BaCuTeF (P4/nmm) by r2SCAN -> volume of the unit cell (Z = 2) 184.1 Å³
Ba2ZrS4 (I4/mmm) by WC -> volume of the unit cell (14 atoms) 381.2 Å³
Sn3Fe6SiGe2 (No. 71) by HSE06 -> volume of the unit cell (24 atoms) 309.0 Å³
Pt3Fe2Mn (No. 123) by PET-OMat-S (machine-learned potential) -> volume of the unit cell 85.74 Å³, number of formula units Z 1